First-principles data

amorphous hafnium-silicon-nitrogen-oxygen (18.2 at.% Hf, 18.2 at.% Si, 18.2 at.% N and 45.5 at.% O), substitutional zirconium impurity at the hafnium site, mean over sites by DFT-HSE06 (remark: this method failed its lab check in oxides; a learned potential made the glass) -> acceptor ionization energy (0/−) 3.82 eV, E_c − ε(0/−) 0.57 eV
F1 O3 P1 Sn1 in P21/c, monoclinic, fluorine vacancy by DD-RSH-CAM -> ε(+/−) − E_v 3.70 eV, E_c − ε(+/−) 2.18 eV
Sc1 Se3 Si1 in R-3, rhombohedral, substitutional iodine impurity at the selenium site by r²SCAN+rVV10 with HSE06 band edges -> ε(+/0) − E_v 1.92 eV, donor ionization energy (+/0) 0.11 eV
normal spinel MgIn2S4, sulfur interstitial by DFT-HSE06 (remark: further charges may be stable) -> ε(4+/2+) − E_v 0.48 eV, E_c − ε(4+/2+) 2.27 eV, ε(2+/+) − E_v 0.76 eV, E_c − ε(2+/+) 1.99 eV, ε(+/0) − E_v 0.89 eV, donor ionization energy (+/0) 1.86 eV
ordered Hf0.5Zr0.5O2 in Pc, monoclinic, substitutional tungsten impurity at the hafnium site neighboring a substitutional yttrium impurity at the hafnium site, an ordered alloy by PBE0 (remark: some electrons of W_Hf–Y_Hf(-4) may be the host's own; some electrons of W_Hf–Y_Hf(-5) may be the host's own; W_Hf–Y_Hf(-5) may not be converged) -> ε(4−/5−) − E_v 5.83 eV
γ-TaON, interstitial hydrogen by DFT-HSE06 -> ε(+/−) − E_v 3.19 eV, E_c − ε(+/−) 0.18 eV
ZnGa3ON3 in P1, C on N's site, site 1a at 0.49 0.5 0.19 by DD-RSH-CAM -> acceptor ionization energy (0/−) 1.29 eV, E_c − ε(0/−) 1.92 eV
O5 V2 in Pnma, orthorhombic, substitutional cerium impurity at the vanadium site, site 4c at 0.07 0.25 0.11 by r²SCAN+rVV10 with HSE06 band edges -> ε(+/0) − E_v 1.80 eV, donor ionization energy (+/0) 1.76 eV, acceptor ionization energy (0/−) 1.84 eV, E_c − ε(0/−) 1.72 eV
Ga2 O8 Si2 Sr1 in C2/c, monoclinic, substitutional lithium impurity at the strontium site by DFT-HSE06 (remark: further charges may be stable) -> acceptor ionization energy (0/−) 0.94 eV, E_c − ε(0/−) 4.92 eV
Ca1 Ge1 O3 in I41/a, tetragonal, substitutional antimony impurity at the germanium site, site 8d at 0 0 0.5 by DD-RSH-CAM -> ε(+/−) − E_v 5.46 eV, E_c − ε(+/−) 0.94 eV
ReO3-type ScF3, interstitial hydrogen by r²SCAN with HSE06 band edges -> ε(+/−) − E_v 6.09 eV, E_c − ε(+/−) 2.71 eV
amorphous Si2N2O, Ga on Si's site, mean over sites by DFT-r2SCAN (remark: the same calculation in HSE06 failed its lab check in oxides; a learned potential made the glass) -> acceptor ionization energy (0/−) 0.40 eV, ε(−/2−) − E_v 3.64 eV
wurtzite ZnS in P63mc, S vacancy by r²SCAN with HSE06 band edges (remark: further charges may be stable) -> ε(2+/0) − E_v 1.57 eV, E_c − ε(2+/0) 1.86 eV, ε(0/2−) − E_v 3.03 eV, E_c − ε(0/2−) 0.41 eV
N2 O3 Zr3 in Cm, monoclinic, substitutional carbon impurity at the nitrogen site, site 2a at 0.09 0 0.18 by DFT-HSE06 (remark: further charges may be stable) -> ε(3+/−) − E_v 1.68 eV, E_c − ε(3+/−) 2.20 eV
4H-Ge in P63/mmc, hexagonal, substitutional gallium, site 4f at 1/3 2/3 0.16 by DFT-HSE06 -> acceptor ionization energy (0/−) 0.02 eV, E_c − ε(0/−) 0.55 eV [experiment: Ge (Fd-3m): defect level above the valence band 10.8 meV (for Ga, acceptor, ground state), defect level above the valence band 10.97 meV (single crystal, for Ga, acceptor)]
Sr3Ga3SbSi2O14 in P321, Mg on Ga's site by r²SCAN with HSE06 band edges (remark: further charges may be stable) -> acceptor ionization energy (0/−) 1.73 eV, E_c − ε(0/−) 3.78 eV
orthorhombic Sb2Se3 in Pnma, orthorhombic, substitutional bromine impurity at the selenium site, site 4c at 0.21 0.25 0.31 by DFT-HSE06 -> ε(+/−) − E_v 1.25 eV, E_c − ε(+/−) 0.20 eV
Mg3As2 in Ia-3, Li on Mg's site by DFT-HSE06 (remark: further charges may be stable) -> acceptor ionization energy (0/−) 0.13 eV, E_c − ε(0/−) 1.92 eV
Ag2 B1 Ga1 O4 in I-4, tetragonal, gallium vacancy by DFT-HSE06 -> ε(2−/3−) − E_v 1.77 eV, E_c − ε(2−/3−) 0.30 eV
In1 S6 Sc3 in R3, rhombohedral, sulfur interstitial by r²SCAN with HSE06 band edges (remark: further charges may be stable) -> ε(4+/3+) − E_v 0.46 eV, E_c − ε(4+/3+) 1.95 eV, ε(3+/2+) − E_v 0.56 eV, E_c − ε(3+/2+) 1.85 eV, ε(2+/0) − E_v 0.61 eV, E_c − ε(2+/0) 1.80 eV
O5 Ta2 in Cm, monoclinic, substitutional carbon impurity at the oxygen site, site 4b at 0.43 0.27 0.38 by r²SCAN with HSE06 band edges -> ε(−/2−) − E_v 3.02 eV, E_c − ε(−/2−) 1.62 eV
o-HfO2 in Pca21, orthorhombic, substitutional tungsten impurity at the hafnium site by r²SCAN with HSE06 band edges (remark: further charges may be stable) -> ε(2+/+) − E_v 2.96 eV, E_c − ε(2+/+) 3.13 eV, ε(+/0) − E_v 3.29 eV, donor ionization energy (+/0) 2.79 eV, acceptor ionization energy (0/−) 4.65 eV
Li2 O7 W2 in P-1, triclinic, substitutional tantalum impurity at the tungsten site, site 2i at 0.19 0.95 0.84 by DD-RSH-CAM -> ε(2+/+) − E_v 2.03 eV, E_c − ε(2+/+) 4.85 eV, ε(+/0) − E_v 2.66 eV, donor ionization energy (+/0) 4.22 eV, acceptor ionization energy (0/−) 2.80 eV, E_c − ε(0/−) 4.08 eV
RbZr2(PO4)3 in R-3c, C on O's site, site 36f at 0.05 0.21 0.2 by DD-RSH-CAM (remark: further charges may be stable) -> ε(4+/2+) − E_v 3.07 eV, E_c − ε(4+/2+) 5.88 eV, ε(2+/0) − E_v 3.84 eV, E_c − ε(2+/0) 5.11 eV, acceptor ionization energy (0/−) 6.02 eV, E_c − ε(0/−) 2.93 eV